palladium ditelluride (space group #58) (using the NiTe2 cell parameters) was studied in LAK, where its density of states within about 0.2 eV of the Fermi level equals 0.502 states/eV per atom.

Within r2SCAN, CuMnFeS4 (space group #91) is found to have a states at the Fermi level of 0.067 per eV per atom.

Within r2SCAN+rVV10, TiSnS3 (space group #62) is found to have a nearest neighbours (Ti–S) of 2.42 Å and a nearest neighbours (Sn–S) of 2.57 Å.

Within r2SCAN+rVV10, Cu2CdSnTe3Se (space group #8) is found to have a mean Bader basin volume (Cu) of 16.7 Å³, a mean Bader basin volume (Cd) of 23.5 Å³, a mean Bader basin volume (Sn) of 25.4 Å³, a mean Bader basin volume (Te) of 37.7 Å³ and a mean Bader basin volume (Se) of 30.7 Å³.

Nb9MoO25 (space group C2) was studied in r2SCAN+U, where its hydrostatic bulk modulus equals 161 GPa.

KLiY2Se4 (space group #63) was studied in r2SCAN+rVV10 shifted to the HSE06 gap, where its refractive index at 589 nm (along a) equals 2.57, its refractive index at 589 nm (along b) equals 2.50 and its refractive index at 589 nm (along c) equals 2.52.

Within r2SCAN+rVV10, Cs3RbNa2Bi2 (space group #156) is found to have an electron density of states mass of 0.14 m_e, an effective density of conduction states at 300 K of 1.3e+18 per cm³, a distance to the next conduction band of 1.49 eV, a hole mass of 2.7 m_e, a hole density of states mass of 5.9 m_e and an effective density of valence states at 300 K of 3.6e+20 per cm³.

Cs6Au2O (space group #14) was studied in r2SCAN, where its magnetisation equals 0.019 T and its spin polarisation at Fermi level equals -21 %.

Within LDA, RaCrS2 (space group #129) (antiferromagnetic order between adjacent (110) planes) is found to have a net moment of 0.00 μB per atom.

Within r2SCAN+rVV10, La2AuAlTe5 (space group #36) is found to have an energy above hull of 59 meV/atom, a cohesive energy of 4.34 eV/atom, a density of 6.88 g/cm³ and a formation energy with spin-orbit coupling of -1.162 eV/atom.

Within r2SCAN+rVV10, CuCdAlTe3 (space group #8) (temperature: 300 K) is found to have a lattice thermal conductivity of 5.5 W/(m K), an isotopically pure lattice thermal conductivity of 5.6 W/(m K), a lattice thermal conductivity in 100 nm grains of 2.6 W/(m K), a lattice thermal diffusivity of 4.1 mm²/s, an isochoric heat capacity of 1.34 MJ/(m³ K) and a heat capacity weighted anharmonic linewidth percent of frequency of 1.5.

Within LDA, MnPtNi2N (space group #123) (ferromagnetic alignment) is found to have a density of states within about 0.4 eV of the Fermi level of 1.015 states/eV per atom, a spin polarisation near the Fermi level of 8.02 % and a largest spin moment on one atom of 2.500 μB.